Simulation summary

- PbTe3 (P4/mmm, tetragonal): r2SCAN+rVV10 unit-cell volume (4 atoms) 132.4 Å³, volume per atom 33.10 Å³
- ordered Ge0.5Si0.5O2 (P1, triclinic): PBEsol conventional cell volume 223.0 Å³, number of atoms in the cell 12
- Hf6CoPt (Pm-3): r2SCAN conventional cell volume (Z = 1) 151.4 Å³
- Fe3GaSi2 (P-3m1): r2SCAN cell volume V 63.60 Å³, number of atoms in the cell 6
- Li3SbTe4 (Pm-3m, cubic): PET-OMat-S (machine-learned potential) volume of the conventional unit cell 213.8 Å³, number of atoms in the cell 8
- SmTiGe (P4/nmm): r2SCAN unit cell volume 132.0 Å³, number of formula units Z 2
- BiPS4 (Ibca): MS2 unit cell volume 2349 Å³, number of formula units Z 16, volume per atom 24.47 Å³
- Hf3Ti3Al6C10 (P-3m1, trigonal): PET-OMat-S (machine-learned potential) volume of the conventional unit cell 250.7 Å³, number of formula units Z 1
- RhTeS2 (C2/m, monoclinic): HSE06 unit cell volume 166.9 Å³, number of atoms in the cell 8
- Nb2CSe2 (P-3m1): r2SCAN conventional cell volume 90.00 Å³, number of formula units Z 1
- BaCuTiO4 (I4mm, tetragonal): MACE-MPA-0 (machine-learned potential) unit cell volume (Z = 2) 183.6 Å³
- TiCu5 (F-43m, cubic): PBEsol cell volume V 296.1 Å³, number of formula units Z 4
- Mn3Fe4(PO4)6 (P-1, triclinic): r2SCAN+U unit cell volume 438.4 Å³, number of atoms in the cell 37, volume per atom 11.85 Å³
- TiNbB4 (P6/mmm, hexagonal): r2SCAN cell volume V (Z = 1) 53.17 Å³
- Ti2VSiP5 (Pnma): r2SCAN+rVV10 volume of the unit cell 493.6 Å³, number of formula units Z 4
- Pr5B2C5 (P4/ncc, tetragonal): r2SCAN volume of the conventional unit cell (48 atoms) 836.6 Å³